NiCoMnF$_{6}$ (P4$_{2}$nm, tetragonal) was studied in r2SCAN+U, where its cell volume V equals 216.2 Å³ and its number of atoms in the cell equals 18.
Sn$_{2}$CSi$_{5}$ (Cmm2, orthorhombic) was studied in LDA, where its cell volume V (16 atoms) equals 313.0 Å³ and its volume per atom equals 19.56 Å³.
Within r2SCAN+rVV10, ZnGa2SiP4 (Pmc21) is found to have a cell volume V (Z = 4) of 621.4 Å³ and a volume per atom of 19.42 Å³.
Within PET-OMat-S (machine-learned potential), In$_{2}$Al$_{2}$PSb$_{3}$ (Pmm2, orthorhombic) is found to have a cell volume V (8 atoms) of 243.9 Å³.
Within PBE, RuNi3Si4 (Pm) is found to have a cell volume V (Z = 1) of 100.9 Å³.
Within r2SCAN, Li7Cu2Au2Si4 (P-42m) is found to have a cell volume V (15 atoms) of 201.8 Å³ and a volume per atom of 13.45 Å³.
Within rev-vdW-DF2, SnCd$_{4}$Se$_{4}$Te (R3m, rhombohedral) is found to have a cell volume V (hexagonal axes, 30 atoms) of 744.3 Å³ and a volume per atom of 24.81 Å³.
Ti$_{4}$GaGe$_{3}$Sb$_{3}$Te (P$\bar{4}$m2, tetragonal) was studied in r2SCAN, where its cell volume V equals 468.7 Å³ and its number of atoms in the cell equals 24.
Within r2SCAN+rVV10, La$_{4}$NiSb$_{5}$ (P4/nmm, tetragonal) is found to have a cell volume V of 2449 Å³ and a number of formula units Z of 8.
Within Stillinger-Weber (force field), Zn$_{4}$STe$_{3}$ (R3m, rhombohedral) is found to have a cell volume V (hexagonal axes) of 627.1 Å³ and a number of formula units Z of 3.
Bi$_{2}$As$_{2}$SeTe$_{5}$ (P2/m, monoclinic) was studied in PBE+D3(BJ), where its cell volume V equals 297.8 Å³ and its number of atoms in the cell equals 10.
Within r2SCAN, Y$_{3}$Os$_{4}$Ge$_{13}$ (Pm$\bar{3}$n, cubic) is found to have a cell volume V (40 atoms) of 736.4 Å³.
Within PBEsol, LaLu$_{2}$Zn (P4mm, tetragonal) is found to have a cell volume V (4 atoms) of 104.3 Å³ and a volume per atom of 26.07 Å³.
Ta$_{2}$NbRu$_{6}$Pt$_{3}$ (C2/m, monoclinic) was studied in r2SCAN, where its cell volume V (Z = 2) equals 354.1 Å³ and its volume per atom equals 14.75 Å³.
Within PET-OMAD-S (machine-learned potential), strontium selenate (SrSeO$_{4}$) (I4$_{1}$/amd, tetragonal) is found to have a cell volume V (Z = 4) of 369.1 Å³ and a volume per atom of 15.38 Å³.
AgIn$_{2}$SbTe$_{2}$ (I$\bar{4}$m2, tetragonal) was studied in PET-OMat-S (machine-learned potential), where its cell volume V equals 427.0 Å³ and its number of atoms in the cell equals 12.
Within rSCAN, Au4In7Pd (P-43m) is found to have a cell volume V (12 atoms) of 275.4 Å³.
BaPdGe$_{3}$ (I4mm, tetragonal) was studied in MS-B86bl, where its cell volume V equals 217.4 Å³, its number of formula units Z equals 2 and its volume per atom equals 21.74 Å³.
PdCoSi$_{2}$ (Pmc2$_{1}$, orthorhombic) was studied in PBE, where its cell volume V equals 106.4 Å³, its number of atoms in the cell equals 8 and its volume per atom equals 13.30 Å³.
C13H15O4P (P21) was studied in r2SCAN+rVV10, where its cell volume V (66 atoms) equals 592.0 Å³ and its volume per atom equals 8.970 Å³.
Within PBE+D3(BJ), Mo$_{2}$Sn$_{2}$S$_{7}$Se (P3m1, trigonal) is found to have a cell volume V of 237.1 Å³, a number of formula units Z of 1 and a volume per atom of 19.76 Å³.
Within r2SCAN, TiBe12 (I4/mmm) is found to have a cell volume V of 222.3 Å³, a number of formula units Z of 2 and a volume per atom of 8.550 Å³.
Within r2SCAN, Sn3SiGe8 (P31m) is found to have a cell volume V of 306.0 Å³, a number of formula units Z of 1 and a volume per atom of 25.50 Å³.
BaAu$_{2}$Sn (P6$_{3}$/mmc, hexagonal) was studied in r2SCAN, where its cell volume V equals 223.2 Å³ and its number of atoms in the cell equals 8.